[r2SCAN] N6Nb5 (P63/mcm), Mo at infinite dilution: enthalpy of dissolution per Mo atom = -0.21 eV, dissolution energy of molybdenum at saturation = 0.20 eV, relaxation volume of the Mo solute = -0.3 Å³